We ran r²SCAN on Y2ScHfP4 (P2/m) and found that its elastic stiffness constant C44 is 91.8 GPa, its elastic stiffness constant C55 is 91.7 GPa, its elastic stiffness constant C66 is 74.8 GPa, its elastic stiffness constant C15 is -23.5 GPa, its elastic stiffness constant C25 is 23.2 GPa and its elastic stiffness constant C35 is -0.8 GPa.
We ran r²SCAN on CaTiVIr2 (I-4m2) and found that its elastic stiffness constant C11 is 195 GPa, its elastic stiffness constant C12 is 131 GPa, its elastic stiffness constant C13 is 118 GPa, its elastic stiffness constant C33 is 221 GPa, its elastic stiffness constant C44 is 46.5 GPa and its elastic stiffness constant C66 is 68.9 GPa.
When EuHgSnS4 (Ama2) is calculated with PBEsol+U, the elastic stiffness constant C44 is 23.5 GPa, the elastic stiffness constant C55 is 15.7 GPa and the elastic stiffness constant C66 is 13.4 GPa.
When Pt6ZnAl (P4/mmm) is calculated with r²SCAN, the elastic stiffness constant C11 is 323 GPa, the elastic stiffness constant C12 is 201 GPa, the elastic stiffness constant C13 is 201 GPa, the elastic stiffness constant C33 is 323 GPa, the elastic stiffness constant C44 is 113 GPa and the elastic stiffness constant C66 is 112 GPa.
We ran r²SCAN on FePtSb4 (P2/m) and found that its elastic stiffness constant C11 is 153 GPa, its elastic stiffness constant C12 is 95.3 GPa, its elastic stiffness constant C13 is 59.4 GPa, its elastic stiffness constant C22 is 103 GPa, its elastic stiffness constant C23 is 40.2 GPa and its elastic stiffness constant C33 is 237 GPa.
We ran r2SCAN+rVV10 on BOF (Cm) (remark: elastically unstable) and found that its elastic stiffness constant C44 is 5.4 GPa, its elastic stiffness constant C55 is 13.3 GPa, its elastic stiffness constant C66 is -5.5 GPa, its elastic stiffness constant C15 is -2.0 GPa, its elastic stiffness constant C25 is 0.7 GPa and its elastic stiffness constant C35 is 0.2 GPa.
We ran r²SCAN on AgScSeS (R3m) and found that its elastic stiffness constant C11 is 102 GPa, its elastic stiffness constant C12 is 41.2 GPa, its elastic stiffness constant C13 is 51.9 GPa, its elastic stiffness constant C33 is 134 GPa, its elastic stiffness constant C44 is 11.3 GPa and its elastic stiffness constant C14 is -4.8 GPa.
We ran r²SCAN on YMgGe (I4/mmm) and found that its elastic stiffness constant C11 is 136 GPa, its elastic stiffness constant C12 is 55.5 GPa, its elastic stiffness constant C13 is 23.5 GPa, its elastic stiffness constant C33 is 160 GPa, its elastic stiffness constant C44 is 48.7 GPa and its elastic stiffness constant C66 is 79.5 GPa.
We ran r²SCAN on Co4Ga (P-1) and found that its elastic stiffness constant C45 is -8.8 GPa, its elastic stiffness constant C46 is 50.6 GPa and its elastic stiffness constant C56 is 0.8 GPa.
We ran r²SCAN on Zr2Pd2In (P4/mbm) and found that its elastic stiffness constant C11 is 201 GPa, its elastic stiffness constant C12 is 114 GPa, its elastic stiffness constant C13 is 105 GPa, its elastic stiffness constant C33 is 201 GPa, its elastic stiffness constant C44 is 55.8 GPa and its elastic stiffness constant C66 is 59.9 GPa.
We ran r²SCAN on SrMgSi2P4 (I-4) and found that its elastic stiffness constant C16 is -1.5 GPa.
We ran r2SCAN+U on Mg2FeNb2O8 (C2/c) and found that its elastic stiffness constant C44 is 73.5 GPa, its elastic stiffness constant C55 is 51.1 GPa, its elastic stiffness constant C66 is 54.6 GPa, its elastic stiffness constant C15 is -19.2 GPa, its elastic stiffness constant C25 is -8.2 GPa and its elastic stiffness constant C35 is -34.5 GPa.
When SrCaZnSb2 (Cmc21) is calculated with r2SCAN+rVV10 and r2SCAN, the elastic stiffness constant C44 is 18.5 GPa, the elastic stiffness constant C55 is 32.9 GPa and the elastic stiffness constant C66 is 42.8 GPa.
We ran r²SCAN on HfNb2Mo3 (P4/mmm) and found that its elastic stiffness constant C11 is 315 GPa, its elastic stiffness constant C12 is 150 GPa, its elastic stiffness constant C13 is 139 GPa, its elastic stiffness constant C33 is 301 GPa, its elastic stiffness constant C44 is 35.0 GPa and its elastic stiffness constant C66 is 36.5 GPa.
We ran r²SCAN on LiNb3O8 (Cm) and found that its elastic stiffness constant C46 is 0.9 GPa.
We ran r²SCAN on Rh2SnAs (P21/m) and found that its elastic stiffness constant C11 is 289 GPa, its elastic stiffness constant C12 is 123 GPa, its elastic stiffness constant C13 is 117 GPa, its elastic stiffness constant C22 is 213 GPa, its elastic stiffness constant C23 is 116 GPa and its elastic stiffness constant C33 is 202 GPa.